Calculated properties

When FeGeSe₂ in #31 is calculated with r²SCAN, the volume of the unit cell is 192.4 Å³ and the number of atoms in the cell is 8.

When Pt10CdIn in Cmmm is calculated with PBEsol, the unit cell volume (24 atoms) is 373.5 Å³.

When B₉BaLiO₁₅ in #167 is calculated with PBE, the cell volume V (hexagonal axes, 156 atoms) is 1856 Å³ and the volume per atom is 11.90 Å³.

We ran PBE on cubic HfO2 in Fm-3m and found that its unit cell volume (12 atoms) is 132.5 Å³ and its volume per atom is 11.04 Å³.

We ran PBEsol on Sc2Al6AsP3 in Amm2 (remark: doubtful: it relaxed to a cell whose proportions differ from the given one's by over 8%) and found that its cell volume V (24 atoms) is 414.0 Å³ and its volume per atom is 17.25 Å³.

We ran PET-MAD-S 1.6+D3(BJ) (machine-learned potential) on LiNO3 in R3m and found that its volume of the conventional unit cell (hexagonal axes, 15 atoms) is 161.2 Å³.

When MoO₃ (molybdenum trioxide) in #191 is calculated with MACE-MPA-0 (machine-learned potential), the volume of the conventional unit cell (Z = 3) is 186.8 Å³.

When Ti₃GaN (titanium gallium nitride) in #63 is calculated with r²SCAN, the volume of the unit cell is 270.9 Å³ and the number of atoms in the cell is 20.

We ran r²SCAN on FPrSe in #129 and found that its cell volume (Z = 2) is 117.9 Å³.

We ran rVV10 on GeS (germanium monosulfide) in #11 and found that its cell volume V (4 atoms) is 99.12 Å³.

When MgIr6Ga5 in Cmmm is calculated with r²SCAN, the unit cell volume is 332.9 Å³, the number of formula units Z is 2 and the volume per atom is 13.87 Å³.

We ran PET-OMat-S (machine-learned potential) on Ta₂Co₃NiSi₄ (tantalum cobalt nickel silicide) in #115 and found that its unit-cell volume is 128.0 Å³ and its number of atoms in the cell is 10.

When Cd₂Se₂Te₃Zn₃ in #8 is calculated with PBEsol, the volume of the conventional unit cell (20 atoms) is 558.2 Å³.

We ran PET-MAD-S 1.6 (machine-learned potential) on BiGaIn₂Sb₂ in #8 and found that its conventional cell volume is 407.1 Å³ and its number of atoms in the cell is 12.

We ran r2SCAN+U on Mn₂FeF₆ (manganese iron fluoride) in #65 and found that its unit-cell volume is 463.7 Å³, its number of formula units Z is 4 and its volume per atom is 12.88 Å³.

We ran r²SCAN on Co (cobalt) in #225 and found that its cell volume is 43.42 Å³ and its number of atoms in the cell is 4.

When Na3Bi3PaSe8 in R-3m is calculated with r2SCAN+rVV10, the unit cell volume (hexagonal axes) is 1266 Å³ and the number of atoms in the cell is 45.

We ran r2SCAN+rVV10 on CH₃NH₃SnBr₃ in #6 and found that its conventional cell volume is 199.4 Å³ and its number of atoms in the cell is 12.

When F₆LiTe in #225 is calculated with r²SCAN, the volume of the conventional unit cell is 500.2 Å³ and the number of atoms in the cell is 32.

When C₁₇H₁₃Cl₂NO₄ in #2 is calculated with r2SCAN+rVV10, the conventional cell volume is 763.7 Å³ and the number of formula units Z is 2.

We ran r²SCAN on CsTaSe₃ (cesium tantalum selenide) in #186 and found that its volume of the unit cell is 316.0 Å³ and its number of formula units Z is 2.

When CsHf3N4 in P-6m2 is calculated with r²SCAN, the volume of the unit cell is 114.3 Å³ and the number of atoms in the cell is 8.

We ran PBEsol on rocksalt strontium selenide and found that its cell volume V is 238.9 Å³ and its number of atoms in the cell is 8.

When Pb₂SSe₂Zn in #44 is calculated with r²SCAN, the unit cell volume (12 atoms) is 332.6 Å³.

When SrZnF4 in I41/a is calculated with r2SCAN0, the unit cell volume (Z = 4) is 340.3 Å³.

We ran r²SCAN on Na₃NbO₄ (sodium orthoniobate) in #12 and found that its unit-cell volume is 188.2 Å³, its number of atoms in the cell is 16 and its volume per atom is 11.76 Å³.

When rocksalt ytterbium monosulfide in #225 is calculated with optB88-vdW, the cell volume is 172.3 Å³, the number of formula units Z is 4 and the volume per atom is 21.54 Å³.

When FeInO₃ (iron indium oxide) in #160 is calculated with r2SCAN+U, the unit cell volume (hexagonal axes, Z = 3) is 177.4 Å³.

When Ra₃Sc₂AmO₉ (radium scandium americium oxide) in #164 is calculated with r²SCAN, the volume of the conventional unit cell (Z = 1) is 229.7 Å³.

We ran PET-OMat-S (machine-learned potential) on HfSiO₄ (hafnium silicate) in #123 and found that its conventional cell volume is 57.47 Å³ and its number of formula units Z is 1.

When Lu2Co2Ga in Immm is calculated with PBEsol, the unit cell volume (10 atoms) is 165.8 Å³.

When Pt₂PdTe₆ (platinum palladium telluride) in #162 is calculated with SevenNet-0 (machine-learned potential), the conventional cell volume is 233.3 Å³ and the number of atoms in the cell is 9.